a switching path (energies and Berry phases in PBEsol) run on rhombohedral Pb2DyTaO6 (R3, no. 146) finished: ideal polarisation reversal field = 4.1 MV/cm
a switching path (energies and Berry phases in r2SCAN+rVV10) run on triclinic LaAs2 (P1, no. 1) finished: ideal polarisation reversal field = 25.1 MV/cm
a switching path (energies and Berry phases in r2SCAN) run on rhombohedral NaNbMoO6 (R3, no. 146) finished: ideal polarisation reversal field = 7.5 MV/cm
a switching path run on Cd(OH)2 (P21) finished: ideal polarisation reversal field = 46.2 MV/cm